Computed values

RuSn2 (space group I4/mcm) by DFT-r2SCAN → rms Fermi velocity 0.66 ×10⁶ m/s, electron–phonon coupling-weighted log-average phonon energy ħω_log 11 meV, ħω̄_2 13 meV, Eliashberg function moment 2∫ω α²F(ω) dω 87 meV², phonon energy at which the cumulative electron-phonon coupling λ(ω) reaches half its total 11 meV, maximum phonon energy 28 meV
CaNiGe2 (space group Cmcm) by DFT-r2SCAN → rms Fermi velocity 0.63 ×10⁶ m/s, electron–phonon coupling-weighted log-average phonon energy ħω_log 14 meV, ħω̄_2 17 meV, Eliashberg function moment 2∫ω α²F(ω) dω 130 meV², phonon energy at which the cumulative electron-phonon coupling λ(ω) reaches half its total 13 meV, maximum phonon energy 34 meV
tetragonal Pt5ZnAs (space group No. 123) by DFT-r2SCAN → rms Fermi velocity 0.50 ×10⁶ m/s, electron–phonon coupling-weighted log-average phonon energy ħω_log 8.5 meV, ħω̄_2 12 meV, Eliashberg function moment 2∫ω α²F(ω) dω 55 meV², phonon energy at which the cumulative electron-phonon coupling λ(ω) reaches half its total 9.4 meV, maximum phonon energy 31 meV
hexagonal scandium trialuminide (space group No. 194) by DFT-r2SCAN → rms Fermi velocity 0.63 ×10⁶ m/s, electron–phonon coupling-weighted log-average phonon energy ħω_log 24 meV, ħω̄_2 28 meV, Eliashberg function moment 2∫ω α²F(ω) dω 320 meV², phonon energy at which the cumulative electron-phonon coupling λ(ω) reaches half its total 28 meV, maximum phonon energy 43 meV
orthorhombic BaCd2 (space group No. 74) by DFT-r2SCAN → rms Fermi velocity 0.41 ×10⁶ m/s, electron–phonon coupling-weighted log-average phonon energy ħω_log 5.3 meV, ħω̄_2 7.1 meV, Eliashberg function moment 2∫ω α²F(ω) dω 25 meV², phonon energy at which the cumulative electron-phonon coupling λ(ω) reaches half its total 6.1 meV, maximum phonon energy 14 meV
cubic BaLaRh4 (space group No. 216) by DFT-r2SCAN → rms Fermi velocity 0.43 ×10⁶ m/s, electron–phonon coupling-weighted log-average phonon energy ħω_log 12 meV, ħω̄_2 13 meV, Eliashberg function moment 2∫ω α²F(ω) dω 87 meV², phonon energy at which the cumulative electron-phonon coupling λ(ω) reaches half its total 12 meV, maximum phonon energy 26 meV